Calculated properties

1. monoclinic SI₂O₆ [#15]: r2SCAN+rVV10 mean Bader charge on sulfur atoms 4.03 e, mean Bader charge on iodine atoms 1.69 e, mean Bader charge on oxygen atoms -1.23 e
2. monoclinic C₉H₁₂O₃S [#4]: r2SCAN+rVV10 mean Bader charge on carbon atoms 0.24 e, mean Bader charge on hydrogen atoms 0.10 e, mean Bader charge on oxygen atoms -1.19 e, mean Bader charge on sulfur atoms 0.22 e